First-principles data

r2SCAN gives Sn6Mn6Zr (P6/mmm) a cell volume V (Z = 1) of 244.8 Å³.

PBEsol predicts that Si2CGe (P3m1) has a cell volume V (4 atoms) of 60.01 Å³ and a volume per atom of 15.00 Å³.

WC gives AgPO3 (silver(I) metaphosphate) (R3m) a cell volume V (hexagonal axes, 15 atoms) of 202.2 Å³ and a volume per atom of 13.48 Å³.

r2SCAN+rVV10 gives ordered MgTe0.8S0.2 (I-4m2) a cell volume V of 616.6 Å³ and a number of atoms in the cell of 20.

rev-vdW-DF2 predicts that MnS2 (manganese disulphide) (P-3m1) has a cell volume V (3 atoms) of 50.86 Å³ and a volume per atom of 16.95 Å³.

PET-OMAD-S (machine-learned potential) gives NbTiMo4 (Cmm2) a cell volume V (12 atoms) of 188.0 Å³.

PBEsol predicts that Al2PtRh (Fm-3m) has a cell volume V (Z = 4) of 219.7 Å³.

LDA predicts that MoWO4 (R3m) has a cell volume V (hexagonal axes) of 199.1 Å³ and a number of formula units Z of 3.

WC gives rock-salt LiBr (Fm-3m) a cell volume V (8 atoms) of 161.5 Å³.

PBE predicts that TiHfPb2O6 (P4/mmm) has a cell volume V of 134.0 Å³ and a number of formula units Z of 1.

r2SCANh predicts that C15 Al2Ca (Fd-3m) has a cell volume V (Z = 8) of 510.2 Å³ and a volume per atom of 21.26 Å³.

r2SCAN+U gives Ir2NiO5 (Pnma) a cell volume V of 337.9 Å³, a number of formula units Z of 4 and a volume per atom of 10.56 Å³.